Simulation summary

HT-TiPtGe, (210) surface; r2SCAN meta-GGA; surface energy 1.50 J/m²
PtNiGe2 (Pmn21), (100) surface, 3.6 Å film; DFT (PBEsol); surface energy 1.19 J/m²
ScMo6S8 (R-3), (11-20) surface; r2SCAN meta-GGA; surface energy 0.50 J/m²
Sc2Ta2GaAs (F222), (110) surface, 9.1 Å film; MACE-MPA-0 (machine-learned potential); surface energy 1.40 J/m²